Ca6HfO8 (Fm-3m) was studied in r²SCAN, where its isochoric heat capacity (50 K) equals 32 J/(mol K), its isochoric heat capacity (100 K) equals 117 J/(mol K), its isochoric heat capacity (200 K) equals 250 J/(mol K), its isochoric heat capacity (298 K) equals 308 J/(mol K), its isochoric heat capacity (600 K) equals 356 J/(mol K) and its isochoric heat capacity (1000 K) equals 368 J/(mol K).